Calculated properties

LaAu2Pb2 (P4/nmm) was studied in r2SCAN, where its conventional cell volume equals 267.0 Å³, its number of formula units Z equals 2 and its volume per atom equals 26.70 Å³.
TiO2 (P6222) was studied in r2SCAN, where its unit cell volume (9 atoms) equals 178.1 Å³ and its volume per atom equals 19.79 Å³.
CaMgCu (P4/nmm) was studied in r2SCAN, where its unit cell volume (6 atoms) equals 138.4 Å³.
white tin (Sn) was studied in PBE, where its unit cell volume equals 113.6 Å³ and its number of atoms in the cell equals 4.